DFT results

| crystal | symmetry | functional | remark | result |
|---|---|---|---|---|
| ordered TlI$_{0.5}$Br$_{0.5}$ | P6$_{3}$/mmc | r2SCAN meta-GGA | - | unit-cell volume 323.4 Å³; number of atoms in the cell 8 |
| RuIr$_{6}$Ga | P4/mmm | r2SCAN meta-GGA | - | unit cell volume (8 atoms) 112.9 Å³ |
| Ca$_{2}$TaN$_{3}$ | C2/c | DFT (PBEsol) | - | volume of the unit cell (24 atoms) 361.3 Å³ |
| Sn$_{4}$SSe$_{2}$Te | Pmm2 | DFT-LDA | - | unit cell volume 214.7 Å³; number of atoms in the cell 8 |
| barium diselenite (BaSe$_{2}$O$_{5}$) | C2/c | r2SCAN+rVV10 | - | volume of the conventional unit cell 518.4 Å³; number of atoms in the cell 32 |
| Ga$_{3}$AlPAs$_{3}$ | Pmm2 | GFN1-xTB (tight binding) | - | cell volume V 184.6 Å³; number of formula units Z 1 |
| Nb$_{4}$TaCN$_{4}$ | P$\bar{6}$m2 | PET-OMat-S (machine-learned potential) | - | volume of the conventional unit cell 112.0 Å³; number of atoms in the cell 10 |
| Cu2AsCl | P3m1 | r2SCAN meta-GGA | - | unit cell volume (4 atoms) 68.38 Å³; volume per atom 17.10 Å³ |
| LaHf$_{2}$Hg$_{3}$In$_{6}$ | C2/m | r2SCAN meta-GGA | - | cell volume V 554.4 Å³; number of atoms in the cell 24; volume per atom 23.10 Å³ |
| ScPd | Pm$\bar{3}$m | PET-OMAD-S (machine-learned potential) | - | unit cell volume 34.81 Å³; number of formula units Z 1 |
| BaCu2As2 | P4/nmm | DFT (PBEsol) | - | cell volume V 192.1 Å³; number of atoms in the cell 10; volume per atom 19.21 Å³ |
| Li$_{2}$ZnMo$_{2}$N$_{4}$ | P6$_{3}$mc | DFT (PBEsol) | - | unit-cell volume (18 atoms) 170.8 Å³ |
| arsenic dioxide (AsO$_{2}$) | Pnma | r2SCAN+rVV10 | - | unit-cell volume (24 atoms) 335.3 Å³ |
| MgP2 | Pna21 | r2SCAN meta-GGA | - | unit cell volume (12 atoms) 277.3 Å³ |
| VWRhAu | Pmmm | DFT-LDA | - | unit cell volume (4 atoms) 56.99 Å³ |
| CaAgGaAl2 | I4mm | r2SCAN meta-GGA | - | cell volume V 199.5 Å³; number of formula units Z 2; volume per atom 19.95 Å³ |
| NaNbV$_{2}$O$_{8}$ | P2$_{1}$/m | r2SCAN+rVV10 | - | cell volume (24 atoms) 308.9 Å³ |
| MnCu$_{5}$ | P2/m | DFT (PBE) | - | unit cell volume 74.06 Å³; number of atoms in the cell 6 |
| TiCo$_{4}$Ir | F$\bar{4}$3m | r2SCAN meta-GGA | doubtful | volume of the conventional unit cell 290.7 Å³; number of atoms in the cell 24 |
| Zr$_{2}$Al | Cmcm | r2SCAN meta-GGA | - | unit cell volume 246.8 Å³; number of atoms in the cell 12 |
| Y$_{3}$Sc$_{4}$N$_{7}$ | R3m | r2SCAN meta-GGA | - | volume of the conventional unit cell (hexagonal axes, Z = 3) 536.2 Å³; volume per atom 12.77 Å³ |
| Sc$_{5}$OsZn$_{4}$ | P4/mmm | r2SCAN meta-GGA | - | cell volume V 180.8 Å³; number of formula units Z 1 |
| HfNbCu | P4/nmm | PET-OMat-S (machine-learned potential) | - | volume of the conventional unit cell 104.2 Å³; number of atoms in the cell 6 |
| SnGeSSe | R3m | MACE-MPA-0 (machine-learned potential) | - | cell volume V (hexagonal axes) 295.8 Å³; number of formula units Z 3 |